G0W0@r²SCAN predicts that α-PdBi2 (C2/m) has a G0W0 electron lifetime at 2 eV of 9.5 fs, an electron λ_inel (2 eV, G₀W₀) of 6.2 nm, an electron λ_inel (5 eV, G₀W₀) of 1.6 nm, an inelastic lifetime τ of 2 eV holes in the G0W0 approximation of 12.0 fs and an inelastic scattering length of holes at 2 eV in the G0W0 approximation of 4.0 nm.